Computed values

Within DFT (r2SCAN), CaNi2Si [#194] is found to have a colour CIELAB (L*) of 73, a colour CIELAB (a*) of 6, a colour CIELAB (b*) of -4 and a colour CIELAB (C*) of 7. Within DFT (r2SCAN), CoNiP [P4/nmm] is found to have a colour CIELAB (L*) of 77, a colour CIELAB (a*) of 0.00, a colour CIELAB (b*) of 4 and a colour CIELAB (C*) of 4. C5Ni3Sc4 [#12] was studied in DFT (r2SCAN), where its colour CIELAB (L*) equals 71, its colour CIELAB (a*) equals 2, its colour CIELAB (b*) equals 4 and its colour CIELAB (C*) equals 4. Within DFT (r2SCAN), BaGaZn2 [#166] is found to have a colour CIELAB (L*) of 77, a colour CIELAB (a*) of -5, a colour CIELAB (b*) of 3 and a colour CIELAB (C*) of 6. Within DFT (r2SCAN), InPd2Y2 [#127] is found to have a colour CIELAB (L*) of 75, a colour CIELAB (a*) of 2, a colour CIELAB (b*) of 0.00 and a colour CIELAB (C*) of 2. Within DFT (r2SCAN), Fe4Si [#87] is found to have a colour CIELAB (L*) of 78, a colour CIELAB (a*) of 0.00, a colour CIELAB (b*) of 2 and a colour CIELAB (C*) of 2. Within DFT (r2SCAN), GeMg2Pt [#11] is found to have a colour CIELAB (L*) of 73, a colour CIELAB (a*) of 8, a colour CIELAB (b*) of -2 and a colour CIELAB (C*) of 9. Within DFT (r2SCAN), SrCu2Ga [P63/mmc] is found to have a colour CIELAB (L*) of 80, a colour CIELAB (a*) of 1, a colour CIELAB (b*) of 2 and a colour CIELAB (C*) of 2. Within DFT (r2SCAN), CaNi2Sn [#51] is found to have a colour CIELAB (L*) of 78, a colour CIELAB (a*) of 4, a colour CIELAB (b*) of 4 and a colour CIELAB (C*) of 6. CaIrY [#216] was studied in DFT (r2SCAN), where its colour CIELAB (L*) equals 73, its colour CIELAB (a*) equals 17, its colour CIELAB (b*) equals 11 and its colour CIELAB (C*) equals 20. Within DFT (r2SCAN), Ti4Nb3Al9 [P4/mmm] is found to have a colour CIELAB (L*) of 78, a colour CIELAB (a*) of 0.00, a colour CIELAB (b*) of 2 and a colour CIELAB (C*) of 2. Within DFT (r2SCAN), AgMg3Zn [#63] is found to have a colour CIELAB (L*) of 93, a colour CIELAB (a*) of 2, a colour CIELAB (b*) of -1 and a colour CIELAB (C*) of 2. Rh7Te [#225] was studied in DFT (r2SCAN), where its colour CIELAB (L*) equals 89, its colour CIELAB (a*) equals 0.00, its colour CIELAB (b*) equals 2 and its colour CIELAB (C*) equals 2. Within DFT (r2SCAN), Nb3Pd [#65] is found to have a colour CIELAB (L*) of 84, a colour CIELAB (a*) of 2, a colour CIELAB (b*) of 6 and a colour CIELAB (C*) of 6. PtRhRuTi [#47] was studied in DFT (r2SCAN), where its colour CIELAB (L*) equals 85, its colour CIELAB (a*) equals -1, its colour CIELAB (b*) equals -1 and its colour CIELAB (C*) equals 2. Within DFT (r2SCAN), AgCd2GaO4 [#121] is found to have a colour CIELAB (L*) of 44, a colour CIELAB (a*) of 0.00, a colour CIELAB (b*) of 2 and a colour CIELAB (C*) of 2. LaYCuGa [F-43m] was studied in DFT (r2SCAN), where its colour CIELAB (L*) equals 76, its colour CIELAB (a*) equals 1, its colour CIELAB (b*) equals -1 and its colour CIELAB (C*) equals 1. LaPRh3 [#107] was studied in DFT (r2SCAN), where its colour CIELAB (L*) equals 78, its colour CIELAB (a*) equals -1, its colour CIELAB (b*) equals -1 and its colour CIELAB (C*) equals 1. Within DFT (r2SCAN), Cu2Sr [#12] is found to have a colour CIELAB (L*) of 80, a colour CIELAB (a*) of 2, a colour CIELAB (b*) of 7 and a colour CIELAB (C*) of 7. Ga4Ir4Sr3 [#217] was studied in DFT (r2SCAN), where its colour CIELAB (L*) equals 73, its colour CIELAB (a*) equals -8, its colour CIELAB (b*) equals 8 and its colour CIELAB (C*) equals 12. AlLaZn2 [#63] was studied in DFT (r2SCAN), where its colour CIELAB (L*) equals 83, its colour CIELAB (a*) equals 0.00, its colour CIELAB (b*) equals -1 and its colour CIELAB (C*) equals 1. Within DFT (r2SCAN), Au7Sn3 [#12] is found to have a colour CIELAB (L*) of 89, a colour CIELAB (a*) of -1, a colour CIELAB (b*) of 3 and a colour CIELAB (C*) of 3. In3Pd2Sr [#63] was studied in DFT (r2SCAN), where its colour CIELAB (L*) equals 80, its colour CIELAB (a*) equals 2, its colour CIELAB (b*) equals 2 and its colour CIELAB (C*) equals 3. Within DFT (r2SCAN), Nb3PTe3 [#176] is found to have a colour CIELAB (L*) of 70, a colour CIELAB (a*) of -1, a colour CIELAB (b*) of 8 and a colour CIELAB (C*) of 8.